First-principles data

Lu8Al4C9 (P2/m), interstitial He by DFT (r2SCAN) => net spin moment change of the simulation cell after inserting one helium atom -0.43 μB